Simulation summary

compound, symmetry, functional, unit-cell volume (10 atoms) [Å³]
La2Ir4GaP3, P-4m2, r²SCAN, 172.9